Within r2SCAN+rVV10, vanadium(III) oxyfluoride (Cmmm) (remark: the magnetic order is undecided) is found to have a largest atomic moment of 1.64 μB, a magnetisation of 0.72 T and a lead of parallel spins over the best other order of 0.0 meV per magnetic atom.

Within PBEsol, SrPt3Al2 (P6/mmm) is found to have a resistivity at 300 K of a square wire 8 nm wide of 8.6 μΩ cm.

Within WC, Al3AsSb2 (P3m1) is found to have a hole mass (harmonic mean over directions) of 0.177 m_e.

NiRuAl2 (Fm-3m) was studied in r²SCAN, where its density equals 7.11 g/cm³, its cohesive energy equals 5.27 eV/atom and its states at Fermi level equals 0.40 per eV per atom.